First-principles data

Task: estimate the DFT-r2SCAN result for O$_8$TlV$_2$Y (space group #119).
Answer: mean Bader basin volume (Tl) 14.4 Å³, mean Bader basin volume (Y) 11.9 Å³, mean Bader basin volume (V) 7.4 Å³ and mean Bader basin volume (O) 14.7 Å³

Q: What does DFT-r2SCAN give for MgZr5 (space group P4/mmm)?
A: The mean Bader basin volume (Zr) is 25.6 Å³.

Q: What does r2SCAN+U+rVV10 give for F$_6$Hg$_3$MnO$_2$ (space group #164)?
A: The mean Bader basin volume (Hg) is 21.7 Å³, the mean Bader basin volume (Mn) is 6.2 Å³, the mean Bader basin volume (O) is 15.1 Å³ and the mean Bader basin volume (F) is 14.4 Å³.

Task: estimate the DFT-r2SCAN result for CuDySn (space group #186).
Answer: mean Bader basin volume (Dy) 17.4 Å³, mean Bader basin volume (Cu) 18.1 Å³ and mean Bader basin volume (Sn) 28.4 Å³

Q: What does r2SCAN+rVV10 give for ordered Ba$_{0.5}$Ca$_{0.5}$S (space group #194)?
A: The mean Bader basin volume (Ba) is 27.0 Å³, the mean Bader basin volume (Ca) is 13.8 Å³ and the mean Bader basin volume (S) is 33.9 Å³.

Q: What does DFT-r2SCAN give for cubic germanium monoselenide?
A: The mean Bader basin volume (Ge) is 18.0 Å³ and the mean Bader basin volume (Se) is 26.3 Å³.

Q: What does DFT-r2SCAN give for CsNaGe2 (space group P21/c)?
A: The mean Bader basin volume (Cs) is 42.5 Å³, the mean Bader basin volume (Na) is 10.6 Å³ and the mean Bader basin volume (Ge) is 38.1 Å³.

Task: estimate the DFT-r2SCAN result for Ca3Mg2Ag (space group Cmmm).
Answer: mean Bader basin volume (Ca) 17.3 Å³, mean Bader basin volume (Mg) 39.6 Å³ and mean Bader basin volume (Ag) 43.2 Å³

Task: estimate the DFT-r2SCAN result for Mo$_2$Nb$_3$Ti$_2$ (space group #12).
Answer: mean Bader basin volume (Ti) 11.7 Å³, mean Bader basin volume (Nb) 18.6 Å³ and mean Bader basin volume (Mo) 19.6 Å³

Q: What does DFT-r2SCAN give for GdNiP (space group P63/mmc)?
A: The mean Bader basin volume (Gd) is 16.6 Å³, the mean Bader basin volume (Ni) is 14.9 Å³ and the mean Bader basin volume (P) is 20.3 Å³.

Q: What does DFT-r2SCAN give for AsLaPt (space group #194)?
A: The mean Bader basin volume (La) is 20.9 Å³, the mean Bader basin volume (Pt) is 24.6 Å³ and the mean Bader basin volume (As) is 22.2 Å³.

Task: estimate the DFT-r2SCAN result for Ag$_2$GdMg (space group #225).
Answer: mean Bader basin volume (Gd) 18.4 Å³, mean Bader basin volume (Mg) 7.7 Å³ and mean Bader basin volume (Ag) 30.0 Å³

Task: estimate the r2SCAN+rVV10 result for Au$_3$Sb$_3$Sn (space group #2).
Answer: mean Bader basin volume (Au) 25.1 Å³, mean Bader basin volume (Sn) 21.8 Å³ and mean Bader basin volume (Sb) 27.0 Å³

Task: estimate the DFT-r2SCAN result for LaPd4B (space group P6/mmm).
Answer: mean Bader basin volume (La) 20.8 Å³, mean Bader basin volume (Pd) 17.8 Å³ and mean Bader basin volume (B) 7.3 Å³

Q: What does r2SCAN+rVV10 give for C$_{32}$H$_{34}$Cl$_4$O$_6$W$_2$ (space group #2)?
A: The mean Bader basin volume (W) is 12.9 Å³, the mean Bader basin volume (H) is 6.6 Å³, the mean Bader basin volume (C) is 10.2 Å³, the mean Bader basin volume (O) is 19.5 Å³ and the mean Bader basin volume (Cl) is 33.3 Å³.

Q: What does r2SCAN+rVV10 give for Br$_4$HgInLi (space group #12)?
A: The mean Bader basin volume (Li) is 4.0 Å³, the mean Bader basin volume (Hg) is 40.9 Å³, the mean Bader basin volume (In) is 18.5 Å³ and the mean Bader basin volume (Br) is 41.1 Å³.